Simulation summary

DFT-PBEsol gives neutral antisite Se on the S sublattice (site 1 of 3) in a sheet of ordered SnS1.5Se0.5 (36-atom cell) a valence band maximum below the vacuum level of 6.13 eV.
DFT-PBEsol predicts that an Au2O3(010) slab (Fdd2) (12.8 Å film) has a valence band maximum below the vacuum level of 6.54 eV.
LAK predicts that the (100) surface of In3PAsSb (Imm2) (10.9 Å film) has a valence band maximum below the vacuum level of 4.88 eV.
HSE06@PBE predicts that a RbInS2(110) slab (I-42d) (5.2 Å film) has a valence band maximum below the vacuum level of 5.58 eV.